Calculated properties

When a dilute Ga solute in Co2Ge (Pnma) is calculated with r²SCAN (remark: it replaces Ge), the heat of solution at saturation is 0.21 eV and the change of volume is 0.4 Å³ per solute atom. We ran r2SCAN+U on potassium uranium chloride (KUCl<sub>5</sub>) (C2/c, no. 15) and found that its sizes of spin moments (with spin-orbit coupling, U) is 1.73 μB. When Tl2BrF3 (C2/m) is calculated with r2SCAN+rVV10 shifted to the HSE06 gap, the refractive index at 589 nm (perpendicular to the bc plane) is 1.88, the refractive index at 589 nm (along b) is 1.89 and the refractive index at 589 nm (along c) is 2.19. We ran r²SCAN on HfNbSb (Pnma) and found that its field gradient Vzz (Hf) is 9.85 ×10²¹ V/m², its field gradient's asymmetry (Hf) is 0.68, its quadrupole coupling size (Hf) is 802 MHz, its highest NQR line (Hf) is 163 MHz, its field gradient Vzz (Nb) is -6.59 ×10²¹ V/m² and its field gradient's asymmetry (Nb) is 0.59. We ran r2SCAN+rVV10 on AcSI (R-3m, no. 166) and found that its exfoliation energy is 10.4 meV/Å², its exfoliation energy is 36 meV/atom and its layer ionisation energy is 6.74 eV. When Ta5WTiC7 (R3m) is calculated with SCAN+rVV10, the density of states within about 0.4 eV of the Fermi level is 0.316 states/eV per atom. When cobalt germanide (Co<sub>5</sub>Ge<sub>2</sub>) (C2/m, no. 12) is calculated with r²SCAN, the density is 9.05 g/cm³, the cohesive energy is 4.43 eV/atom and the states at Fermi level is 0.748 per eV per atom. We ran PBEsol+D4 on NaCsPH (P3m1, no. 156) (P = 3 GPa) and found that its lowest optical phonon at the zone centre (negative if imaginary) is 113.5 cm⁻¹, its mean electronic relative permittivity is 5.291, its long-wavelength refractive index (mean over directions) is 2.300 and its birefringence (extraordinary less ordinary index) is 0.004.